Computed values

At the r2SCAN meta-GGA level, Mn3NiRh12 (space group P4/mmm) shows a site moments (Ni) of -0.97 μB.

According to r2SCAN meta-GGA, IrNi4V (space group C2/m) has a site moments (V) of -0.39 μB and a site moments (Ir) of 0.29 μB.

According to r2SCAN meta-GGA, Zr3TaV8 (space group R3m) has a site moments (Ta) of -0.16 μB.

According to r2SCAN+U, CaNiO5As (space group P2_12_12_1) has a site moments (Ni) of 1.08 μB.